Simulation summary

AsPO5 (P212121)
functional: DFT-r2SCAN
thermal expansion coefficient along the a axis at room temperature: 3.8 10⁻⁶/K
αb (300 K): 13.0 10⁻⁶/K
linear thermal expansion coefficient along the c axis at room temperature: -1.0 10⁻⁶/K